Q: What does DFT (r2SCAN) give for Sn4Sb (space group P-3m1, #164)?
A: The degree of current spin polarization (negative when minority-spin dominated) is 0.00 %, the min. plasma freq. over all directions is 0.90 eV, the maximum directional plasma frequency ω_p,max is 1.02 eV, the ρλ figure of merit is 242.4 10⁻¹⁶ Ω m², the product of bulk resistivity and mean free path along the most favourable axis is 231.3 10⁻¹⁶ Ω m² and the ρ × λ (worst-case axis) is 268.0 10⁻¹⁶ Ω m².

Task: estimate the DFT (r2SCAN) result for spinel CuCo2S4.
Answer: degree of current spin polarization (negative when minority-spin dominated) 0.00 %, min. plasma freq. over all directions 2.52 eV, maximum directional plasma frequency ω_p,max 2.52 eV, ρλ figure of merit 20.2 10⁻¹⁶ Ω m², product of bulk resistivity and mean free path along the most favourable axis 20.2 10⁻¹⁶ Ω m² and ρ × λ (worst-case axis) 20.2 10⁻¹⁶ Ω m²

Q: What does DFT (r2SCAN) give for Hf2CSe (space group P63/mmc)?
A: The degree of current spin polarization (negative when minority-spin dominated) is 0.00 %, the min. plasma freq. over all directions is 2.65 eV, the maximum directional plasma frequency ω_p,max is 3.46 eV, the ρλ figure of merit is 33.1 10⁻¹⁶ Ω m², the product of bulk resistivity and mean free path along the most favourable axis is 27.6 10⁻¹⁶ Ω m² and the ρ × λ (worst-case axis) is 55.3 10⁻¹⁶ Ω m².

Task: estimate the DFT (r2SCAN) result for Fe2Co (space group P-3m1).
Answer: degree of current spin polarization (negative when minority-spin dominated) 79 %, min. plasma freq. over all directions 6.03 eV, maximum directional plasma frequency ω_p,max 6.08 eV, ρλ figure of merit 11.0 10⁻¹⁶ Ω m², product of bulk resistivity and mean free path along the most favourable axis 10.8 10⁻¹⁶ Ω m² and ρ × λ (worst-case axis) 11.3 10⁻¹⁶ Ω m²

Task: estimate the DFT (r2SCAN) result for MnIr4Ga3 (space group Pmmm, #47).
Answer: degree of current spin polarization (negative when minority-spin dominated) 0.00 %, min. plasma freq. over all directions 2.77 eV, maximum directional plasma frequency ω_p,max 4.36 eV, ρλ figure of merit 24.6 10⁻¹⁶ Ω m², product of bulk resistivity and mean free path along the most favourable axis 15.6 10⁻¹⁶ Ω m² and ρ × λ (worst-case axis) 37.7 10⁻¹⁶ Ω m²

Q: What does DFT (r2SCAN) give for YNiGa4 (space group Cmcm, #63)?
A: The degree of current spin polarization (negative when minority-spin dominated) is 0.00 %, the min. plasma freq. over all directions is 3.59 eV, the maximum directional plasma frequency ω_p,max is 5.45 eV, the ρλ figure of merit is 16.3 10⁻¹⁶ Ω m², the product of bulk resistivity and mean free path along the most favourable axis is 13.2 10⁻¹⁶ Ω m² and the ρ × λ (worst-case axis) is 25.4 10⁻¹⁶ Ω m².

Task: estimate the r²SCAN+rVV10 result for GeSbTe3 (space group R3m, #160).
Answer: degree of current spin polarization (negative when minority-spin dominated) 0.00 %, rms Fermi velocity 6.05 10⁵ m/s, min. plasma freq. over all directions 3.18 eV, ρλ figure of merit 20.5 10⁻¹⁶ Ω m², product of bulk resistivity and mean free path along the most favourable axis 17.9 10⁻¹⁶ Ω m² and ρ × λ (worst-case axis) 29.2 10⁻¹⁶ Ω m²

Q: What does DFT (r2SCAN) give for Y3Te2Se (space group P-3m1, #164)?
A: The degree of current spin polarization (negative when minority-spin dominated) is 0.00 %, the min. plasma freq. over all directions is 4.31 eV, the maximum directional plasma frequency ω_p,max is 4.50 eV, the ρλ figure of merit is 15.6 10⁻¹⁶ Ω m², the product of bulk resistivity and mean free path along the most favourable axis is 15.4 10⁻¹⁶ Ω m² and the ρ × λ (worst-case axis) is 16.0 10⁻¹⁶ Ω m².